Simulation summary

| Crystal | Space group | Functional | Result |
|---|---|---|---|
| Hf1 Zr2 | Cmcm, no. 63 | r²SCAN | field gradient Vzz (Hf) 6.91 ×10²¹ V/m²; field gradient's asymmetry (Hf) 0.26; quadrupole coupling size (Hf) 563 MHz; highest NQR line (Hf) 120 MHz; field gradient Vzz (Zr) 5.09 ×10²¹ V/m²; field gradient's asymmetry (Zr) 0.12 |
| Ca2 O6 W1 Y1 | C2/m, no. 12 | r2SCAN+U | field gradient Vzz (W) 12.5 ×10²¹ V/m²; field gradient's asymmetry (W) 0.31 |
| Ba2 Li1 Pb6 | Fm-3m, no. 225 | r²SCAN | field gradient Vzz (Li) 0.00 ×10²¹ V/m²; field gradient Vzz (Ba) 0.00 ×10²¹ V/m²; field gradient Vzz (Pb) 10.2 ×10²¹ V/m²; field gradient's asymmetry (Pb) 0.00 |
| A15 Nb₃Ga | - | r²SCAN | field gradient Vzz (Nb) 11.8 ×10²¹ V/m²; field gradient's asymmetry (Nb) 0.00; quadrupole coupling size (Nb) 91.5 MHz; highest NQR line (Nb) 15.3 MHz; field gradient Vzz (Ga) 0.00 ×10²¹ V/m² |
| Co1 K5 O2 S1 | P4/mmm, no. 123 | r2SCAN+rVV10 | field gradient Vzz (Co) 4.64 ×10²¹ V/m²; field gradient's asymmetry (Co) 0.00; quadrupole coupling size (Co) 47.1 MHz; highest NQR line (Co) 10.1 MHz; field gradient Vzz (O) 0.93 ×10²¹ V/m²; field gradient's asymmetry (O) 0.00 |
| Mg3 Pd4 Y1 | P4/mmm, no. 123 | r²SCAN | field gradient Vzz (Y) 2.91 ×10²¹ V/m²; field gradient's asymmetry (Y) 0.00; field gradient Vzz (Pd) 4.60 ×10²¹ V/m²; field gradient's asymmetry (Pd) 0.95; quadrupole coupling size (Pd) 73.5 MHz; highest NQR line (Pd) 19.6 MHz |
| Ca2Zn4Ga3Sn | P-4m2 | r²SCAN | field gradient Vzz (Ca) 1.31 ×10²¹ V/m²; field gradient's asymmetry (Ca) 0.20; quadrupole coupling size (Ca) 1.30 MHz; highest NQR line (Ca) 0.277 MHz; field gradient Vzz (Sn) -11.1 ×10²¹ V/m²; field gradient's asymmetry (Sn) 0.00 |
| Ca1 I4 Li1 Na1 | Imma, no. 74 | r2SCAN+rVV10 | field gradient Vzz (Na) 0.24 ×10²¹ V/m²; field gradient's asymmetry (Na) 0.59; quadrupole coupling size (Na) 0.599 MHz; highest NQR line (Na) 0.316 MHz; field gradient Vzz (Li) -0.034 ×10²¹ V/m²; field gradient's asymmetry (Li) 0.77 |
| Hf2V4Zn3C3 | C2/c | r²SCAN | field gradient Vzz (Hf) 12.4 ×10²¹ V/m²; field gradient's asymmetry (Hf) 0.31; quadrupole coupling size (Hf) 1008 MHz; highest NQR line (Hf) 214 MHz |
| Bi2 O6 Rh1 Zn1 | R3, no. 146 | r²SCAN | field gradient Vzz (Zn) 2.80 ×10²¹ V/m²; field gradient's asymmetry (Zn) 0.00; quadrupole coupling size (Zn) 8.26 MHz; highest NQR line (Zn) 2.48 MHz; field gradient Vzz (Rh) -1.34 ×10²¹ V/m²; field gradient's asymmetry (Rh) 0.00 |
| LaIrAs2 | Cmcm | r²SCAN | field gradient Vzz (La) 3.04 ×10²¹ V/m²; field gradient's asymmetry (La) 0.29; quadrupole coupling size (La) 15.2 MHz; highest NQR line (La) 3.22 MHz |
| RbTlMn2Br8 | P-3 | r2SCAN+U+rVV10 | field gradient Vzz (Rb) 1.25 ×10²¹ V/m²; field gradient's asymmetry (Rb) 0.02; quadrupole coupling size (Rb) 4.05 MHz; highest NQR line (Rb) 2.02 MHz; field gradient Vzz (Tl) -2.34 ×10²¹ V/m²; field gradient's asymmetry (Tl) 0.05 |
| Ni4 Sc3 Zn4 | Immm, no. 71 | r²SCAN | field gradient Vzz (Zn) -3.68 ×10²¹ V/m²; field gradient's asymmetry (Zn) 0.17; quadrupole coupling size (Zn) 10.8 MHz; highest NQR line (Zn) 3.24 MHz |
| Ca3 Cu2 Sn3 | C2/m, no. 12 | r²SCAN | field gradient Vzz (Cu) 6.39 ×10²¹ V/m²; field gradient's asymmetry (Cu) 0.32; quadrupole coupling size (Cu) 34.0 MHz; highest NQR line (Cu) 17.3 MHz |
| Sc5Zr2 | C2/c | r²SCAN | field gradient Vzz (Zr) 4.91 ×10²¹ V/m²; field gradient's asymmetry (Zr) 0.33; quadrupole coupling size (Zr) 20.9 MHz; highest NQR line (Zr) 6.13 MHz |
| B2 Ir1 Rh1 Sr1 | I-4m2, no. 119 | r²SCAN | field gradient Vzz (B) 1.23 ×10²¹ V/m²; field gradient's asymmetry (B) 0.37; quadrupole coupling size (B) 1.21 MHz; highest NQR line (B) 0.617 MHz |